| formula | symmetry | case | theory | result | lab value |
|---|---|---|---|---|---|
| tetragonal Sc3TiAs2S2 | P4/mmm | - | r2SCAN | density ρ 4.43 g/cm^3; energy relative to competing phases 70 meV per atom; energy of cohesion 5.25 eV atom⁻¹; DOS(EF) 0.43 per eV per atom | - |
| triclinic CsMo3Te6 | P-1 | spin polarization neglected | r2SCAN+rVV10 | density ρ 6.09 g/cm^3; energy of cohesion 3.84 eV atom⁻¹; DOS(EF) 0.139 per eV per atom | - |
| orthorhombic CsZnAsSe4 | I222 | - | r2SCAN | density ρ 3.96 g/cm^3; energy of cohesion 2.80 eV atom⁻¹ | - |
| trigonal bismuth uranate | P-3m1 | - | r2SCAN | density ρ 9.99 g/cm^3; energy of cohesion 5.21 eV atom⁻¹ | - |
| KAgSe | P4/nmm | - | r2SCAN+rVV10 | density ρ 4.93 g/cm^3; energy relative to competing phases 8 meV per atom; energy of cohesion 3.06 eV atom⁻¹ | density 4.84 g/cm³ (PbFCl type, X-ray density, X-ray diffraction) |
| cubic Sr4SO3 | Pm-3m | - | PBEsol | density ρ 4.531 g/cm^3; average nearest-neighbour interatomic distance 2.702 Å; unit cell dimension a 5.404 Å; average distance from O to its 6 nearest neighbors 2.702 Å; average distance from S to its 6 nearest neighbors 2.702 Å | - |
| NaSr2NI2 | R-3m | - | r2SCAN | density ρ 4.51 g/cm^3; energy of cohesion 3.32 eV atom⁻¹ | - |
| rhombohedral Ge9As | R3m | - | r2SCAN+rVV10 | density ρ 5.24 g/cm^3; energy relative to competing phases 81 meV per atom; energy of cohesion 3.89 eV atom⁻¹; DOS(EF) 0.16 per eV per atom | - |
| CrMnGeC | P63mc | - | PBE | density ρ 7.14 g/cm^3; energy relative to competing phases 31 meV per atom; energy of cohesion 4.98 eV atom⁻¹; DOS(EF) 0.52 per eV per atom | - |
| tetragonal RbMn4SbP2 | P4mm | - | r2SCAN+rVV10 | density ρ 4.64 g/cm^3; energy relative to competing phases 51 meV per atom; energy of cohesion 3.60 eV atom⁻¹; DOS(EF) 0.10 per eV per atom | - |
| rhombohedral Li2Ge2Br3Cl3 | R3 | - | r2SCAN | density ρ 3.05 g/cm^3; energy relative to competing phases 43 meV per atom; energy of cohesion 3.07 eV atom⁻¹ | - |
| SrGa2HBr5 | P212121 | - | r2SCAN | density ρ 3.70 g/cm^3; energy relative to competing phases 33 meV per atom; energy of cohesion 3.04 eV atom⁻¹ | - |